## BaCaZrSnO6 (space group F-43m)
r2SCAN meta-GGA results
principal component of the electric field gradient at the barium site: 0.00 ×10²¹ V/m²
principal component of the electric field gradient at the calcium site: 0.00 ×10²¹ V/m²
principal component of the electric field gradient at the zirconium site: 0.00 ×10²¹ V/m²
principal component of the electric field gradient at the tin site: 0.00 ×10²¹ V/m²
principal component of the electric field gradient at the oxygen site: 3.58 ×10²¹ V/m²
O quadrupolar asymmetry parameter η$_Q$: 0.75

## Ba2 Mg1 Pt2 (space group Ibam)
r2SCAN meta-GGA results
principal component of the electric field gradient at the barium site: -3.63 ×10²¹ V/m²
Ba quadrupolar asymmetry parameter η$_Q$: 0.68
Ba quadrupolar coupling constant C$_Q$ (absolute value): 20.7 MHz
highest Ba NQR frequency: 11.1 MHz
principal component of the electric field gradient at the magnesium site: 1.43 ×10²¹ V/m²
Mg quadrupolar asymmetry parameter η$_Q$: 0.19

## Y3Pd2Ge3 (space group Cmcm)
r2SCAN meta-GGA results
principal component of the electric field gradient at the palladium site: 7.44 ×10²¹ V/m²
Pd quadrupolar asymmetry parameter η$_Q$: 0.05
Pd quadrupolar coupling constant C$_Q$ (absolute value): 119 MHz
highest Pd NQR frequency: 35.6 MHz

## K3 O8 Pa1 Si2 (space group P-3m1)
r2SCAN meta-GGA results
principal component of the electric field gradient at the protactinium site: -7.51 ×10²¹ V/m²
Pa quadrupolar asymmetry parameter η$_Q$: 0.00
principal component of the electric field gradient at the silicon site: -3.93 ×10²¹ V/m²
Si quadrupolar asymmetry parameter η$_Q$: 0.00

## Al2 Ca1 O10 Si3 (space group Cc)
r2SCAN meta-GGA results
principal component of the electric field gradient at the calcium site: -2.24 ×10²¹ V/m²
Ca quadrupolar asymmetry parameter η$_Q$: 0.76
Ca quadrupolar coupling constant C$_Q$ (absolute value): 2.21 MHz
highest Ca NQR frequency: 0.444 MHz

## benitoite-type KMgP$_3$O$_9$
r2SCAN meta-GGA results
principal component of the electric field gradient at the potassium site: 2.58 ×10²¹ V/m²
K quadrupolar asymmetry parameter η$_Q$: 0.00
K quadrupolar coupling constant C$_Q$ (absolute value): 3.77 MHz
highest K NQR frequency: 1.88 MHz
principal component of the electric field gradient at the magnesium site: -0.194 ×10²¹ V/m²
Mg quadrupolar asymmetry parameter η$_Q$: 0.00

## O3 Rb1 (space group P2$_1$/c)
r2SCAN meta-GGA results
principal component of the electric field gradient at the rubidium site: -2.29 ×10²¹ V/m²
Rb quadrupolar asymmetry parameter η$_Q$: 0.36
Rb quadrupolar coupling constant C$_Q$ (absolute value): 7.39 MHz
highest Rb NQR frequency: 3.77 MHz

## HfTiNi2 (space group P21/m)
r2SCAN meta-GGA results
principal component of the electric field gradient at the hafnium site: -5.82 ×10²¹ V/m²
Hf quadrupolar asymmetry parameter η$_Q$: 0.29
Hf quadrupolar coupling constant C$_Q$ (absolute value): 474 MHz
highest Hf NQR frequency: 101 MHz
principal component of the electric field gradient at the titanium site: 1.46 ×10²¹ V/m²
Ti quadrupolar asymmetry parameter η$_Q$: 0.56

## Hf2 Sb1 Se2 (space group R-3m)
r2SCAN+rVV10 results
principal component of the electric field gradient at the hafnium site: 0.93 ×10²¹ V/m²
Hf quadrupolar asymmetry parameter η$_Q$: 0.00
Hf quadrupolar coupling constant C$_Q$ (absolute value): 75.5 MHz
highest Hf NQR frequency: 16.2 MHz
principal component of the electric field gradient at the antimony site: -3.88 ×10²¹ V/m²
Sb quadrupolar asymmetry parameter η$_Q$: 0.00

## CrB-type HfPt
r2SCAN meta-GGA results
principal component of the electric field gradient at the hafnium site: 1.87 ×10²¹ V/m²
Hf quadrupolar asymmetry parameter η$_Q$: 0.73
Hf quadrupolar coupling constant C$_Q$ (absolute value): 152 MHz
highest Hf NQR frequency: 30.8 MHz

## Na2 S4 Sr1 Zn2 (space group C2/m)
r2SCAN meta-GGA results
principal component of the electric field gradient at the sodium site: 1.09 ×10²¹ V/m²
Na quadrupolar asymmetry parameter η$_Q$: 0.11
Na quadrupolar coupling constant C$_Q$ (absolute value): 2.74 MHz
highest Na NQR frequency: 1.37 MHz
principal component of the electric field gradient at the strontium site: 5.79 ×10²¹ V/m²
Sr quadrupolar asymmetry parameter η$_Q$: 0.53

## Ag5 O5 Te1 (space group C2/m)
r2SCAN meta-GGA results
principal component of the electric field gradient at the tellurium site: 19.7 ×10²¹ V/m²
Te quadrupolar asymmetry parameter η$_Q$: 0.14

## Co1 La4 Zn3 (space group P4/mmm)
r2SCAN meta-GGA results
principal component of the electric field gradient at the cobalt site: -0.64 ×10²¹ V/m²
Co quadrupolar asymmetry parameter η$_Q$: 0.00
Co quadrupolar coupling constant C$_Q$ (absolute value): 6.54 MHz
highest Co NQR frequency: 1.40 MHz

## Fe1 Ir1 K1 P2 (space group I-4m2)
r2SCAN meta-GGA results
principal component of the electric field gradient at the phosphorus site: 2.80 ×10²¹ V/m²
P quadrupolar asymmetry parameter η$_Q$: 0.08

## BaAgBiSe3 (space group P21/m)
r2SCAN+rVV10 results
principal component of the electric field gradient at the bismuth site: -10.8 ×10²¹ V/m²
Bi quadrupolar asymmetry parameter η$_Q$: 0.10
Bi quadrupolar coupling constant C$_Q$ (absolute value): 110 MHz
highest Bi NQR frequency: 18.4 MHz

## C$_3$H$_7$N$_9$O (space group P2$_1$/c)
r2SCAN+rVV10 results
principal component of the electric field gradient at the oxygen site: 13.8 ×10²¹ V/m²
O quadrupolar asymmetry parameter η$_Q$: 0.40
O quadrupolar coupling constant C$_Q$ (absolute value): 8.55 MHz
highest O NQR frequency: 2.49 MHz

## Rh2 Sn1 Sr2 (space group Fdd2)
r2SCAN meta-GGA results
principal component of the electric field gradient at the tin site: -14.9 ×10²¹ V/m²
Sn quadrupolar asymmetry parameter η$_Q$: 0.02

## Fe1 Li1 Pt6 (space group Fm-3m)
r2SCAN meta-GGA results
principal component of the electric field gradient at the lithium site: 0.00 ×10²¹ V/m²
principal component of the electric field gradient at the iron site: 0.00 ×10²¹ V/m²

## In2 O6 Rb3 Tl1 (space group C2/m)
r2SCAN meta-GGA results
principal component of the electric field gradient at the thallium site: 15.1 ×10²¹ V/m²
Tl quadrupolar asymmetry parameter η$_Q$: 0.04
principal component of the electric field gradient at the indium site: 5.98 ×10²¹ V/m²
In quadrupolar asymmetry parameter η$_Q$: 0.01
In quadrupolar coupling constant C$_Q$ (absolute value): 112 MHz
highest In NQR frequency: 18.6 MHz

## Ba5Mg4In (space group P4/mmm)
r2SCAN meta-GGA results
principal component of the electric field gradient at the indium site: -5.04 ×10²¹ V/m²
In quadrupolar asymmetry parameter η$_Q$: 0.00
In quadrupolar coupling constant C$_Q$ (absolute value): 94.1 MHz
highest In NQR frequency: 15.7 MHz

## Al3 Co2 Ti1 (space group P4/mmm)
r2SCAN meta-GGA results
principal component of the electric field gradient at the titanium site: 2.91 ×10²¹ V/m²
Ti quadrupolar asymmetry parameter η$_Q$: 0.28
Ti quadrupolar coupling constant C$_Q$ (absolute value): 17.4 MHz
highest Ti NQR frequency: 3.69 MHz
principal component of the electric field gradient at the cobalt site: 1.03 ×10²¹ V/m²
Co quadrupolar asymmetry parameter η$_Q$: 0.11

## Co2 La1 Zn5 (space group Immm)
r2SCAN meta-GGA results
principal component of the electric field gradient at the lanthanum site: 9.54 ×10²¹ V/m²
La quadrupolar asymmetry parameter η$_Q$: 0.52
La quadrupolar coupling constant C$_Q$ (absolute value): 47.5 MHz
highest La NQR frequency: 9.89 MHz
principal component of the electric field gradient at the cobalt site: 2.43 ×10²¹ V/m²
Co quadrupolar asymmetry parameter η$_Q$: 0.57

## Ag1 Br4 Fr2 (space group I4/mmm)
r2SCAN+rVV10 results
principal component of the electric field gradient at the francium site: 1.60 ×10²¹ V/m²
Fr quadrupolar asymmetry parameter η$_Q$: 0.00
principal component of the electric field gradient at the silver site: -4.55 ×10²¹ V/m²
Ag quadrupolar asymmetry parameter η$_Q$: 0.00

## B1 O3 Y1 (space group Ama2)
r2SCAN meta-GGA results
principal component of the electric field gradient at the yttrium site: -11.1 ×10²¹ V/m²
Y quadrupolar asymmetry parameter η$_Q$: 0.91
principal component of the electric field gradient at the boron site: 2.72 ×10²¹ V/m²
B quadrupolar asymmetry parameter η$_Q$: 0.03
B quadrupolar coupling constant C$_Q$ (absolute value): 2.67 MHz
highest B NQR frequency: 1.33 MHz

## Ca1 P1 Zr1 (space group P4/nmm)
r2SCAN meta-GGA results
principal component of the electric field gradient at the calcium site: -2.57 ×10²¹ V/m²
Ca quadrupolar asymmetry parameter η$_Q$: 0.00
Ca quadrupolar coupling constant C$_Q$ (absolute value): 2.53 MHz
highest Ca NQR frequency: 0.543 MHz
principal component of the electric field gradient at the zirconium site: 1.68 ×10²¹ V/m²
Zr quadrupolar asymmetry parameter η$_Q$: 0.00

## As2 Hf1 O8 Sr1 (space group C2/m)
r2SCAN meta-GGA results
principal component of the electric field gradient at the strontium site: -7.15 ×10²¹ V/m²
Sr quadrupolar asymmetry parameter η$_Q$: 0.72
Sr quadrupolar coupling constant C$_Q$ (absolute value): 52.8 MHz
highest Sr NQR frequency: 8.41 MHz
principal component of the electric field gradient at the hafnium site: -17.8 ×10²¹ V/m²
Hf quadrupolar asymmetry parameter η$_Q$: 0.34

## Cs2Tl2SnBr6 (space group C2/m)
r2SCAN+rVV10 results
principal component of the electric field gradient at the cesium site: 4.79 ×10²¹ V/m²
Cs quadrupolar asymmetry parameter η$_Q$: 1
Cs quadrupolar coupling constant C$_Q$ (absolute value): 0.397 MHz
highest Cs NQR frequency: 0.076 MHz
principal component of the electric field gradient at the thallium site: 5.97 ×10²¹ V/m²
Tl quadrupolar asymmetry parameter η$_Q$: 0.02

## Pt5AlP (space group P4/mmm)
r2SCAN meta-GGA results
principal component of the electric field gradient at the aluminum site: 0.08 ×10²¹ V/m²
Al quadrupolar asymmetry parameter η$_Q$: 0.00
Al quadrupolar coupling constant C$_Q$ (absolute value): 0.297 MHz
highest Al NQR frequency: 0.089 MHz
principal component of the electric field gradient at the phosphorus site: 1.03 ×10²¹ V/m²
P quadrupolar asymmetry parameter η$_Q$: 0.00

## Hf4 In3 (space group P6/mmm)
r2SCAN meta-GGA results
principal component of the electric field gradient at the indium site: 9.83 ×10²¹ V/m²
In quadrupolar asymmetry parameter η$_Q$: 0.98
In quadrupolar coupling constant C$_Q$ (absolute value): 184 MHz
highest In NQR frequency: 28.1 MHz

## Ca4 Ga2 N1 (space group I4$_1$/amd)
r2SCAN meta-GGA results
principal component of the electric field gradient at the gallium site: -3.96 ×10²¹ V/m²
Ga quadrupolar asymmetry parameter η$_Q$: 0.40
Ga quadrupolar coupling constant C$_Q$ (absolute value): 16.4 MHz
highest Ga NQR frequency: 8.40 MHz
principal component of the electric field gradient at the nitrogen site: -0.24 ×10²¹ V/m²
N quadrupolar asymmetry parameter η$_Q$: 0.00

## La4 P1 Rh1 S2 (space group P2/m)
r2SCAN+rVV10 results
principal component of the electric field gradient at the rhodium site: 8.08 ×10²¹ V/m²
Rh quadrupolar asymmetry parameter η$_Q$: 0.08
principal component of the electric field gradient at the phosphorus site: 1.13 ×10²¹ V/m²
P quadrupolar asymmetry parameter η$_Q$: 0.80

## Al1 H6 Nd1 (space group R-3m)
r2SCAN meta-GGA results
principal component of the electric field gradient at the aluminum site: -1.80 ×10²¹ V/m²
Al quadrupolar asymmetry parameter η$_Q$: 0.00
Al quadrupolar coupling constant C$_Q$ (absolute value): 6.37 MHz
highest Al NQR frequency: 1.91 MHz
principal component of the electric field gradient at the hydrogen site: 0.71 ×10²¹ V/m²
H quadrupolar asymmetry parameter η$_Q$: 0.69